[DFT (r2SCAN)] FePS (P21/c, no. 14): cell volume V (12 atoms) = 156.1 Å³
[DFT (r2SCAN)] CuMg2P3Sr2 (P63/mmc, no. 194): cell volume V = 355.2 Å³, number of atoms in the cell = 16
[r2SCAN+U] Cu2CdO4 (P2/c): cell volume V (14 atoms) = 171.6 Å³
[HSEsol] GaMn (P213, no. 198): cell volume V = 125.0 Å³, number of atoms in the cell = 8
[DFT (r2SCAN)] AsAtSr2 (R-3m, no. 166): cell volume V (hexagonal axes) = 450.0 Å³, number of formula units Z = 3
[PET-OMat (a learned potential that was trained on PBE), at its own relaxed structure and not DFT's] C15 LuRh2 (Fd-3m, no. 227): cell volume V (24 atoms) = 415.4 Å³
[MACE-MPA-0 (machine-learned potential)] TiNi2Pd (P4/mmm): cell volume V (4 atoms) = 51.96 Å³
[AM05] BNO4 (I-4, no. 82): cell volume V (Z = 2) = 97.63 Å³, volume per atom = 8.136 Å³
[DFT (PBEsol)] HfO8Sn2Zr (Immm, no. 71): cell volume V = 298.3 Å³, number of formula units Z = 2, volume per atom = 12.43 Å³
[DFT (PBE)] PtRuSi2Zr (I-4m2, no. 119): cell volume V = 158.0 Å³, number of atoms in the cell = 10, volume per atom = 15.80 Å³
[DFT (r2SCAN)] AgGeNS (C2/c, no. 15): cell volume V = 643.0 Å³, number of atoms in the cell = 32
[DFT (PBEsol)] RuRh2Ga3 (P-3m1): cell volume V = 160.2 Å³, number of atoms in the cell = 12